r2SCAN gives Mn2RhPt5 (space group Pbam) a principal component of the electric field gradient at the manganese site of 0.06 ×10²¹ V/m², an absolute value of eQV_zz/h at the manganese nucleus of 0.514 MHz and a highest pure quadrupole resonance frequency of manganese of 0.140 MHz. r2SCAN gives La2FeGa2Ge4 (space group I4/mmm) a principal component of the electric field gradient at the gallium site of -1.71 ×10²¹ V/m², a η of the EFG at Ga of 0.21, an absolute value of eQV_zz/h at the gallium nucleus of 7.08 MHz, a highest pure quadrupole resonance frequency of gallium of 3.57 MHz, a principal component of the electric field gradient at the germanium site of -4.16 ×10²¹ V/m² and a η of the EFG at Ge of 0.16. r2SCAN gives Y3Co4B4N3 (space group I4/mmm) a principal component of the electric field gradient at the cobalt site of 4.35 ×10²¹ V/m², a η of the EFG at Co of 0.10, an absolute value of eQV_zz/h at the cobalt nucleus of 44.2 MHz and a highest pure quadrupole resonance frequency of cobalt of 9.47 MHz. r2SCAN+rVV10 gives NH4NaPO3F·H2O (space group Pc) a principal component of the electric field gradient at the sodium site of -0.84 ×10²¹ V/m², a η of the EFG at Na of 0.57, an absolute value of eQV_zz/h at the sodium nucleus of 2.12 MHz, a highest pure quadrupole resonance frequency of sodium of 1.12 MHz, a principal component of the electric field gradient at the phosphorus site of 8.87 ×10²¹ V/m² and a η of the EFG at P of 0.07. r2SCAN gives NbFe2Ir (space group P4/mmm) a principal component of the electric field gradient at the niobium site of 0.65 ×10²¹ V/m², a η of the EFG at Nb of 0.00, an absolute value of eQV_zz/h at the niobium nucleus of 5.07 MHz, a highest pure quadrupole resonance frequency of niobium of 0.844 MHz and a principal component of the electric field gradient at the iron site of 4.90 ×10²¹ V/m². r2SCAN gives Sc4GeTe2Se (space group P2/m) a principal component of the electric field gradient at the germanium site of 0.81 ×10²¹ V/m², a η of the EFG at Ge of 0.44, an absolute value of eQV_zz/h at the germanium nucleus of 3.86 MHz, a highest pure quadrupole resonance frequency of germanium of 0.633 MHz, a principal component of the electric field gradient at the selenium site of 1.19 ×10²¹ V/m² and a η of the EFG at Se of 0.91. r2SCAN gives SrYBO4 (space group P21/m) a principal component of the electric field gradient at the strontium site of 4.39 ×10²¹ V/m², a η of the EFG at Sr of 0.76, an absolute value of eQV_zz/h at the strontium nucleus of 32.4 MHz, a highest pure quadrupole resonance frequency of strontium of 5.13 MHz, a principal component of the electric field gradient at the yttrium site of 7.87 ×10²¹ V/m² and a η of the EFG at Y of 0.88. r2SCAN gives LaCu2Ga2 (space group I4/mmm) a principal component of the electric field gradient at the lanthanum site of 3.72 ×10²¹ V/m², a η of the EFG at La of 0.00, an absolute value of eQV_zz/h at the lanthanum nucleus of 18.5 MHz, a highest pure quadrupole resonance frequency of lanthanum of 3.97 MHz, a principal component of the electric field gradient at the copper site of 0.49 ×10²¹ V/m² and a η of the EFG at Cu of 0.00. r2SCAN+rVV10 gives vacancy-ordered double perovskite Cs2SnCl6 (space group Fm-3m) a principal component of the electric field gradient at the cesium site of 0.00 ×10²¹ V/m², a principal component of the electric field gradient at the tin site of 0.00 ×10²¹ V/m², a principal component of the electric field gradient at the chlorine site of 16.3 ×10²¹ V/m², a η of the EFG at Cl of 0.00, an absolute value of eQV_zz/h at the chlorine nucleus of 32.3 MHz and a highest pure quadrupole resonance frequency of chlorine of 16.1 MHz. r2SCAN+rVV10 gives NbOIBrCl (space group C2) a principal component of the electric field gradient at the bromine site of 15.6 ×10²¹ V/m², a η of the EFG at Br of 0.92, an absolute value of eQV_zz/h at the bromine nucleus of 116 MHz, a highest pure quadrupole resonance frequency of bromine of 65.9 MHz, a principal component of the electric field gradient at the chlorine site of -11.2 ×10²¹ V/m² and a η of the EFG at Cl of 0.37. r2SCAN gives TlAgCeF6 (space group P-31c) a principal component of the electric field gradient at the thallium site of 0.75 ×10²¹ V/m², a η of the EFG at Tl of 0.00, a principal component of the electric field gradient at the silver site of 2.97 ×10²¹ V/m², a η of the EFG at Ag of 0.00, a principal component of the electric field gradient at the cerium site of 8.06 ×10²¹ V/m² and a η of the EFG at Ce of 0.00. r2SCAN gives CsSr2BiO5 (space group Immm) a principal component of the electric field gradient at the cesium site of 17.1 ×10²¹ V/m², a η of the EFG at Cs of 0.30, an absolute value of eQV_zz/h at the cesium nucleus of 1.42 MHz, a highest pure quadrupole resonance frequency of cesium of 0.301 MHz, a principal component of the electric field gradient at the strontium site of 4.48 ×10²¹ V/m² and a η of the EFG at Sr of 0.19.